Computed values

Formula	Space group	Case	Theory	Result
Ca2CoZn2	Immm	on the lattice of Ca2PdZn2	PBEsol+DMFT	electronic specific heat coefficient Cel/T 13.900 mJ/(mol K²)
Sc3Te4	R3m	-	r2SCAN+rVV10	ΔE_hull 84 meV atom⁻¹; cohesive energy Ec 4.61 eV atom⁻¹; DOS(EF) 0.34 per eV per atom; Sommerfeld constant without mass enhancement 5.67 mJ/(mol K²); mass per unit volume 5.33 g/cm³; formation enthalpy with spin-orbit coupling -1.363 eV atom⁻¹
LaRhSi(001) slab	P213	12.7 Å slab	PBEsol+DMFT	electronic specific heat coefficient Cel/T 4.878 mJ/(mol K²)
SrCaZnBi2	Cmc21	-	r2SCAN+rVV10	phonon entropy at 50 K 42.5 J/(mol K); phonon entropy at 100 K 101.0 J/(mol K); phonon entropy at 200 K 178.0 J/(mol K); phonon entropy at 298 K 225.5 J/(mol K); phonon entropy at 600 K 311.5 J/(mol K); phonon entropy at 1000 K 375.0 J/(mol K)